Simulation summary

Within hybrid DFT (HSE06), Sc3CoAl3Si2 (P-62m) is found to have a formation energy per atom of -0.7 eV per atom.

K3Cr2P3S12 (P21/c) was studied in revPBE+D3 (remark: it relaxed far from the starting structure), where its formation energy per atom equals -0.7 eV per atom.